Calculated properties

TaIr in Pmma, Au substituting for Ir (site 1 of 2), 1 in 12
functional: DFT (LDA)
remark: doubtful: it includes the strain energy of another functional's geometry
energy of substitution: 1.13 eV

Cd3S2Te in Fdd2, I incorporated on the S sublattice (site 3 of 3), 1 in every 8 substituted
functional: DFT-PBEsol
energy of substitution: 1.03 eV

TiNbWCo9 in Amm2, Al incorporated on the Co sublattice (next to 8 Co, 2 Nb and 2 W), 1 in every 18 substituted
functional: DFT (LDA)
remark: doubtful: it includes the strain energy of another functional's geometry
energy of substitution: -0.27 eV

In5GaP6 in P1, S incorporated on the P sublattice (site 2 of 3), 1 in every 18 substituted
functional: DFT (LDA)
remark: doubtful: it includes the strain energy of another functional's geometry
energy of substitution: 0.04 eV

Ca2Rh3Pt in R-3m, Sr incorporated on the Ca sublattice, 1 in every 8 substituted
functional: DFT-PBEsol
energy of substitution: 0.50 eV

V4MnAl in P4/mmm, Zr incorporated on the vanadium sublattice (next to 4 Al, 1 Mn and 9 V), 1 in every 16 substituted
functional: DFT-PBEsol
energy of substitution: 0.51 eV

In3GaAs4 in Amm2, Ge substituting for Ga, 1 in 4
functional: PET-OMat-S (machine-learned potential)
energy of substitution: 0.81 eV

LiH2SeI in Pmma, Sb incorporated on the Se sublattice, 1 in every 8 substituted
functional: MACE-MPA-0+D3(BJ) (machine-learned potential)
energy of substitution: 1.91 eV

CdI2-type titanium ditelluride, Sn incorporated on the Te sublattice, 1 in every 18 substituted
functional: HSE06+D3(BJ)
remark: doubtful: it includes the strain energy of another functional's geometry
energy of substitution: 1.83 eV

chalcopyrite-type ZGP, Cd incorporated on the Ge sublattice, 1 in every 8 substituted
functional: PET-MAD-S 1.6 (machine-learned potential)
energy of substitution: 1.33 eV

In6AsSb5 in P4mm, Pb substituting for In (next to 2 In and 8 Sb), 1 in 12
functional: DFT (LDA)
remark: doubtful: it includes the strain energy of another functional's geometry
energy of substitution: 0.08 eV

HgZn7S7Te in Pm, Ag incorporated on the Zn sublattice (site 7 of 7), 1 in every 14 substituted
functional: SevenNet-l3i5 (machine-learned potential)
energy of substitution: 1.50 eV

altaite (lead(II) telluride), Nb incorporated on the Pb sublattice, 1 in every 16 substituted
functional: DFT (LDA)
remark: doubtful: it includes the strain energy of another functional's geometry
energy of substitution: 2.55 eV

D022 vanadium trialuminide, Cd incorporated on the vanadium sublattice, 1 in every 9 substituted
functional: DFT-PBEsol
energy of substitution: 2.70 eV

GeSb2Te4 (GST124) in R3m, Cu incorporated on the Ge sublattice, 1 in every 4 substituted
functional: rVV10
energy of substitution: 0.70 eV

MgYSn2 in P4/mmm, Li incorporated on the Mg sublattice, 1 in every 8 substituted
functional: optB86b-vdW
remark: doubtful: it includes the strain energy of another functional's geometry
energy of substitution: -0.26 eV